compound  symmetry  case  method  lattice thermal conductivity (a) [W/(m K)]  lattice thermal conductivity (b) [W/(m K)]  lattice thermal conductivity (c) [W/(m K)]
rhombohedral SrAl2Sb2O7  R32  absolute temperature 600 K  r2SCAN meta-GGA  2.2  2.2  1.7